Crystal  Space group  Method  Result
AlBiGaP  P1, #1  DFT (PBE)  unit cell volume (Z = 4) 424.8 Å³
Mg3ZnSTe3  R3m  B3LYP  unit cell volume (hexagonal axes, 24 atoms) 732.9 Å³
LiO3Ta  Pnma, #62  r2SCAN meta-GGA  unit cell volume (Z = 4) 202.8 Å³
Ti4ZrC2Se  P-6m2  DFT (PBEsol)  unit cell volume 113.1 Å³; number of formula units Z 1